Computed values

Task: estimate the HSE06 result for Pb₆S₂SeTe₃ (space group Pmmm, orthorhombic).
Answer: unit cell volume (Z = 1) 373.3 Å³ and volume per atom 31.11 Å³

Task: estimate the r2SCAN result for La3GeSeS (space group C2).
Answer: unit cell volume 342.0 Å³ and number of atoms in the cell 12

Task: estimate the r2SCAN result for CuGaSeS (space group Cc).
Answer: unit cell volume (16 atoms) 322.1 Å³

Task: estimate the r²SCAN+U result for Co3Fe9O16 (space group P-4m2).
Answer: unit cell volume 303.0 Å³, number of atoms in the cell 28 and volume per atom 10.82 Å³

Q: What does r²SCAN+rVV10 give for Mg₂N₄SiSn (space group Pc, monoclinic)?
A: The unit cell volume is 193.9 Å³, the number of formula units Z is 2 and the volume per atom is 12.12 Å³.

Task: estimate the PBEsol result for HfZr₂VN₄ (hafnium zirconium vanadium nitride) (space group Pmm2, orthorhombic).
Answer: unit cell volume 87.97 Å³ and number of formula units Z 1

Q: What does SevenNet-0+D3(BJ) (machine-learned potential) give for K₂NiO₂ (potassium nickel oxide) (space group I4/mmm, tetragonal)?
A: The unit cell volume is 197.2 Å³ and the number of atoms in the cell is 10.

Task: estimate the r2SCAN result for CaZr2Ir2 (space group I4/mmm).
Answer: unit cell volume (Z = 2) 199.1 Å³ and volume per atom 19.91 Å³

Q: What does PBE+D3(BJ) give for γ-InSe (space group R3m)?
A: The unit cell volume (hexagonal axes, Z = 6) is 351.9 Å³ and the volume per atom is 29.32 Å³.

Q: What does r²SCAN+SOC give for BaZn3In (space group I4mm)?
A: The unit cell volume (Z = 2) is 238.7 Å³ and the volume per atom is 23.87 Å³.

Task: estimate the SevenNet-0 (machine-learned potential) result for the V-Mo compound V₃Mo₅ (space group P4/mmm, tetragonal).
Answer: unit cell volume 119.2 Å³ and number of formula units Z 1

Q: What does PET-OMat-S (machine-learned potential) give for Nb₄Co₆GaGe (niobium cobalt gallium germanide) (space group P6̄m2, hexagonal)?
A: The unit cell volume is 319.3 Å³ and the number of atoms in the cell is 24.

Task: estimate the BEEF-vdW result for the Lu-Cu-Sn compound LuCuSn (space group P6₃/mmc, hexagonal).
Answer: unit cell volume (6 atoms) 127.1 Å³

Q: What does r²SCAN+D4 give for AsOSSbSe (space group P2₁/c, monoclinic)?
A: The unit cell volume is 445.6 Å³ and the number of formula units Z is 4.

Q: What does r2SCAN give for Ge₃Mg₄Se₅Te₂ (space group R3m, rhombohedral)?
A: The unit cell volume (hexagonal axes) is 959.0 Å³, the number of formula units Z is 3 and the volume per atom is 22.83 Å³.

Q: What does PET-MAD-S 1.6 (machine-learned potential) give for SrCaZnS₃ (strontium calcium zinc sulfide) (space group Cmcm, orthorhombic)?
A: The unit cell volume (24 atoms) is 558.6 Å³.

Task: estimate the PBEsol result for As₂Br₃Ca₆ClI₂ (space group P4̄m2, tetragonal).
Answer: unit cell volume 417.1 Å³ and number of atoms in the cell 14

Q: What does r2SCAN give for W₂CoP₃ (tungsten cobalt phosphide) (space group R3̄m, rhombohedral)?
A: The unit cell volume (hexagonal axes) is 246.8 Å³ and the number of formula units Z is 3.

Task: estimate the r2SCAN result for CsCl-type IrY.
Answer: unit cell volume 39.90 Å³ and number of formula units Z 1

Q: What does HSE06 give for InAl3SbAs3 (space group P3m1)?
A: The unit cell volume is 206.3 Å³ and the number of formula units Z is 1.

Task: estimate the LDA result for the Ti-Nb-Ni compound TiNbNi (space group I4mm, tetragonal).
Answer: unit cell volume (Z = 2) 85.81 Å³ and volume per atom 14.30 Å³

Task: estimate the r2SCAN result for Cs3Au2I (space group Immm).
Answer: unit cell volume (Z = 2) 624.5 Å³

Task: estimate the r2SCAN result for Ba₄Au₃Ge₂₀ (barium gold germanide) (space group Pm3̄n, cubic).
Answer: unit cell volume 1273 Å³ and number of atoms in the cell 54

Q: What does PBEsol give for LiBiHf₂O₆ (lithium bismuth hafnium oxide) (space group R3, rhombohedral)?
A: The unit cell volume (hexagonal axes, Z = 3) is 382.7 Å³ and the volume per atom is 12.76 Å³.